Calculated properties

According to rigid-ion Morse (force field), tetragonal perovskite barium titanate (remark: doubtful) has a unit-cell volume (5 atoms) of 64.13 Å³.
According to r2SCAN+U, orthorhombic EuNiB₃O₇ in Cmme, orthorhombic has a conventional cell volume (48 atoms) of 425.3 Å³.
At the r2SCAN level, hexagonal Er₂Rh₁₂Ge₇ in P6̄, hexagonal shows a unit cell volume of 324.9 Å³ and a number of atoms in the cell of 21.
At the PBE level, rutile tin dioxide in P4₂/mnm, tetragonal shows a unit cell volume (Z = 2) of 77.01 Å³ and a volume per atom of 12.83 Å³.
According to r2SCAN, rhombohedral Ni₃AuC in R3̄m, rhombohedral (remark: doubtful) has a volume of the conventional unit cell (hexagonal axes, 15 atoms) of 166.4 Å³.
At the r2SCAN+rVV10 level, Cs3CaSn2Br9 in Pnma shows a unit-cell volume (60 atoms) of 2143 Å³.
At the PBEsol level, WO3 in P21/c shows a conventional cell volume of 218.1 Å³ and a number of formula units Z of 4.
At the GFN1-xTB (tight binding) level, trigonal NbSSe in P3̄m1, trigonal shows a unit cell volume (6 atoms) of 102.3 Å³.
At the LDA level, cubic IrRu in Pm3̄m, cubic (remark: doubtful) shows a volume of the conventional unit cell (2 atoms) of 28.00 Å³ and a volume per atom of 14.00 Å³.
According to PBE, AlGaMgO4 in R3m has a volume of the conventional unit cell (hexagonal axes, 21 atoms) of 223.3 Å³.
At the MS1 level, rhombohedral PbCdSTe in R3m, rhombohedral shows a volume of the conventional unit cell (hexagonal axes) of 840.2 Å³, a number of formula units Z of 6 and a volume per atom of 35.01 Å³.
According to r2SCAN, hexagonal LuCoSi in P6₃/mmc, hexagonal has a cell volume (Z = 2) of 96.84 Å³.
According to rev-vdW-DF2, h-BN in P63/mmc has a unit cell volume of 35.97 Å³ and a number of formula units Z of 2.
According to PET-MAD-S 1.6 (machine-learned potential), cubic Ti₇Nb in Im3̄m, cubic has a volume of the unit cell of 278.6 Å³ and a number of formula units Z of 2.
At the optPBE-vdW level, Mg4TaPN6 in Cm shows a unit cell volume (24 atoms) of 296.0 Å³.
According to r2SCAN, rhombohedral Tl₂Nb₃Se₆ in R32, rhombohedral has a cell volume V (hexagonal axes, Z = 3) of 812.8 Å³.
According to r2SCAN+rVV10, monoclinic SbO(AsO₄) in C2/c, monoclinic has a unit cell volume of 369.9 Å³ and a number of atoms in the cell of 28.
At the r2SCAN+rVV10 level, hexagonal CsTiOF₃ in P6̄2m, hexagonal shows a cell volume (18 atoms) of 297.7 Å³ and a volume per atom of 16.54 Å³.
According to PET-OMAD-S (machine-learned potential), tetragonal TiGe₃ in I4/mmm, tetragonal has a cell volume V of 130.9 Å³ and a number of formula units Z of 2.
At the r2SCAN level, orthorhombic Rh₄CuAl₃ in Pmmm, orthorhombic shows a conventional cell volume (8 atoms) of 104.4 Å³ and a volume per atom of 13.05 Å³.
According to PET-MAD-S 1.6 (machine-learned potential), Ba3MoO6 in C2/m has a unit cell volume (20 atoms) of 337.2 Å³.
According to PET-MAD-S 1.6+D3(BJ) (machine-learned potential), cubic ordered Rb₂Se₀.₂₅S₀.₇₅ in Pm3̄m, cubic has a unit cell volume of 467.6 Å³ and a number of atoms in the cell of 12.
According to r2SCAN, rhombohedral ordered Cd₀.₈Zn₀.₂Se in R3m, rhombohedral has a cell volume V (hexagonal axes, 30 atoms) of 826.8 Å³.
According to PBE, LaAlGe in I41md has a unit-cell volume of 286.4 Å³, a number of atoms in the cell of 12 and a volume per atom of 23.87 Å³.